Computed values

monoclinic InNb(PO4)2 (C2/m, monoclinic)
functional: r2SCAN
volume of the unit cell (Z = 2): 377.3 Å³

tetragonal AuGa (I41/amd, tetragonal)
functional: r2SCAN-L
volume of the unit cell: 141.6 Å³
number of formula units Z: 4
volume per atom: 17.70 Å³

tetragonal PbZnTe2 (I-42d, tetragonal)
functional: PBEsol
volume of the unit cell: 571.2 Å³
number of atoms in the cell: 16

tetragonal LaCoAl5 (P4/mmm, tetragonal)
functional: r2SCAN
volume of the unit cell (Z = 1): 129.2 Å³

orthorhombic Rb2Be2Si2O7 (Pnn2, orthorhombic)
functional: r2SCAN
volume of the unit cell (Z = 2): 381.4 Å³

tetragonal Ba5Ga2Bi (I4/mcm, tetragonal)
functional: r2SCAN
volume of the unit cell: 1329 Å³
number of formula units Z: 4

orthorhombic AuCu (Pmmn, orthorhombic)
functional: LAK
volume of the unit cell (4 atoms): 63.41 Å³

HfLu (P-6m2)
functional: rSCAN
volume of the unit cell (2 atoms): 49.93 Å³

H4B2O4 (P21/c)
functional: MS2
volume of the unit cell (Z = 4): 385.2 Å³
volume per atom: 9.630 Å³

trigonal BaIrPdO6 (P312, trigonal)
functional: HSE06
volume of the unit cell: 135.0 Å³
number of atoms in the cell: 9

Si4GeC2Sn (Pm)
functional: PBEsol
volume of the unit cell: 128.8 Å³
number of formula units Z: 1

monoclinic Au2InGaS4 (P2/m, monoclinic)
functional: r2SCAN
volume of the unit cell: 176.6 Å³
number of formula units Z: 1

MnFePt2Ni4 (C222)
functional: r2SCAN+rVV10
volume of the unit cell: 196.8 Å³
number of atoms in the cell: 16
volume per atom: 12.30 Å³

trigonal Ca2CdO3 (P-3m1, trigonal)
functional: PBEsol
volume of the unit cell (Z = 1): 79.62 Å³
volume per atom: 13.27 Å³

orthorhombic MnSe2 (Pnma, orthorhombic)
functional: PBEsol
volume of the unit cell: 224.0 Å³
number of atoms in the cell: 12
volume per atom: 18.67 Å³

trigonal HfSiC2 (P3m1, trigonal)
functional: LAK
volume of the unit cell: 106.5 Å³
number of atoms in the cell: 8

CaRhN (P4/mmm)
functional: PBEsol
volume of the unit cell: 47.09 Å³
number of atoms in the cell: 3

tetragonal YNbSn (P4/nmm, tetragonal)
functional: r2SCAN+rVV10
volume of the unit cell (6 atoms): 142.6 Å³
volume per atom: 23.77 Å³

trigonal CuInSSe (P3m1, trigonal)
functional: PBE+D3(BJ)
volume of the unit cell (Z = 1): 91.59 Å³

orthorhombic BaGaBO4 (Pnma, orthorhombic)
functional: r2SCAN
volume of the unit cell (28 atoms): 349.3 Å³
volume per atom: 12.47 Å³

MoSiSb (P4/nmm)
functional: PBEsol
volume of the unit cell (Z = 2): 102.8 Å³

trigonal Hf2N2S (P-3m1, trigonal)
functional: r2SCAN
volume of the unit cell (Z = 1): 71.24 Å³

monoclinic YBi3S6 (P21/m, monoclinic)
functional: r2SCAN+rVV10
volume of the unit cell (20 atoms): 501.0 Å³

Mg7SSe6 (Imm2)
functional: PBE+D3(BJ)
volume of the unit cell: 724.2 Å³
number of atoms in the cell: 28

tetragonal La9In4C (I4/m, tetragonal)
functional: r2SCAN
volume of the unit cell: 909.7 Å³
number of atoms in the cell: 28

monoclinic Li7B2N4(N3) (Cm, monoclinic)
functional: r2SCAN
volume of the unit cell: 360.0 Å³
number of atoms in the cell: 32
volume per atom: 11.25 Å³

orthorhombic VW3Se8 (Pmm2, orthorhombic)
functional: GFN1-xTB (tight binding)
volume of the unit cell (Z = 1): 215.9 Å³

monoclinic SrCa5 (C2/m, monoclinic)
functional: MACE-MPA-0 (machine-learned potential)
volume of the unit cell (12 atoms): 533.7 Å³
volume per atom: 44.48 Å³

rhombohedral Sc2H3Br3 (R32, rhombohedral)
functional: PBE+D3(BJ)
volume of the unit cell (hexagonal axes, Z = 3): 381.8 Å³
volume per atom: 15.91 Å³

rhombohedral AgSbS2 (R3m, rhombohedral)
functional: PET-OMat-S (machine-learned potential)
volume of the unit cell (hexagonal axes): 290.2 Å³
number of atoms in the cell: 12
volume per atom: 24.19 Å³

monoclinic Si6CSn2Ge3 (C2, monoclinic)
functional: SevenNet-0 (machine-learned potential)
volume of the unit cell: 501.3 Å³
number of atoms in the cell: 24
volume per atom: 20.89 Å³

orthorhombic BaZn2F7 (Cmmm, orthorhombic)
functional: r2SCAN
volume of the unit cell (Z = 2): 262.4 Å³
volume per atom: 13.12 Å³